| compound | symmetry | functional | result |
|---|---|---|---|
| CoSb₂S₂O₄F₁₂ | P1̄ | r²SCAN+U+rVV10 and HSE06 | electronic contribution to the dielectric constant 2.19; phonon contribution to the static permittivity 2.03; index of refraction (n) 1.48; refractive index anisotropy (Δn) 0.058; normal-incidence reflectivity from ε∞ 0.037; electronic polarisability 20.7 Å³ per formula unit |
| Ba₃BP₃O₁₂ | Ibca | r2SCAN meta-GGA | electronic contribution to the dielectric constant 2.68; phonon contribution to the static permittivity 6.79; index of refraction (n) 1.64; refractive index anisotropy (Δn) 0.031; normal-incidence reflectivity from ε∞ 0.058; electronic polarisability 24.3 Å³ per formula unit |
| BaWF₇ | P2₁/m | HSE06 hybrid DFT | electronic contribution to the dielectric constant 2.42; index of refraction (n) 1.55; refractive index anisotropy (Δn) 0.029; normal-incidence reflectivity from ε∞ 0.047; electronic polarisability 9.94 Å³ per formula unit |
| VP₂S₆ | P1 | HSE06 hybrid DFT | electronic contribution to the dielectric constant 7.84; index of refraction (n) 2.80; refractive index anisotropy (Δn) 0.713; normal-incidence reflectivity from ε∞ 0.224; electronic polarisability 31.7 Å³ per formula unit |
| Cu₂ZnGeSe₂S₂ | Pmn2₁ | r²SCANh | electronic contribution to the dielectric constant 7.45; lowest optical phonon frequency at Γ 58 cm-1; top of the phonon spectrum at Γ with the LO–TO correction applied 390 cm-1 |
| BaZnGaF₇ | P2₁/c | HSE06 hybrid DFT | electronic contribution to the dielectric constant 2.29; index of refraction (n) 1.51; refractive index anisotropy (Δn) 0.018; normal-incidence reflectivity from ε∞ 0.042; electronic polarisability 9.39 Å³ per formula unit |
| Pb2O3 | Cmcm | HSE06 hybrid DFT | electronic contribution to the dielectric constant 6.12; index of refraction (n) 2.47; refractive index anisotropy (Δn) 0.161; normal-incidence reflectivity from ε∞ 0.180; electronic polarisability 11.3 Å³ per formula unit |
| BaPdCl₅ | Immm | r²SCAN+rVV10 shifted to the HSE06 gap | electronic contribution to the dielectric constant 16.5; Δn(λ → ∞) 4.260; 589 nm birefringence 2.248; photon energy at which the direct absorption coefficient reaches 1 μm⁻¹ 1.12 eV; calculated absorption edge offset above Eg 0.05 eV |
| CuInSnSe₄ | I4̄ | r2SCAN meta-GGA | electronic contribution to the dielectric constant 9.21 |
| HgCdTeSe | R3m | HSE06 hybrid DFT | electronic contribution to the dielectric constant 8.96; index of refraction (n) 2.99; refractive index anisotropy (Δn) 0.155; normal-incidence reflectivity from ε∞ 0.249; electronic polarisability 21.9 Å³ per formula unit |
| NaAlTe₂ | I4/mcm | r²SCAN and r²SCAN+rVV10 | electronic contribution to the dielectric constant 6.62; phonon contribution to the static permittivity 7.73; index of refraction (n) 2.57; refractive index anisotropy (Δn) 0.293; normal-incidence reflectivity from ε∞ 0.194; electronic polarisability 17.8 Å³ per formula unit |
| MnAlCrO₄ spinel | Imma | r²SCAN+U and HSE06 | electronic contribution to the dielectric constant 3.85; phonon contribution to the static permittivity 5.37; index of refraction (n) 1.96; refractive index anisotropy (Δn) 0.073; normal-incidence reflectivity from ε∞ 0.106; electronic polarisability 8.39 Å³ per formula unit |
| Ba₃Cu₂Sc₂O₅S₂ | I4/mmm | r2SCAN meta-GGA | electronic contribution to the dielectric constant 5.35; phonon contribution to the static permittivity 16.7; index of refraction (n) 2.31; refractive index anisotropy (Δn) 0.109; normal-incidence reflectivity from ε∞ 0.157; electronic polarisability 33.0 Å³ per formula unit |
| CsRbLuGaO4 | Pca21 | r²SCANh | electronic contribution to the dielectric constant 3.00 |
| ScI₃ | R3̄ | r²SCAN and r²SCAN+rVV10 | electronic contribution to the dielectric constant 4.94; phonon contribution to the static permittivity 3.43; index of refraction (n) 2.22; refractive index anisotropy (Δn) 0.197; normal-incidence reflectivity from ε∞ 0.144; electronic polarisability 20.5 Å³ per formula unit |
| GeSb₄S₇ | P3̄m1 | HSE06 hybrid DFT | electronic contribution to the dielectric constant 15.8; index of refraction (n) 3.97; refractive index anisotropy (Δn) 1.232; normal-incidence reflectivity from ε∞ 0.357; electronic polarisability 56.1 Å³ per formula unit |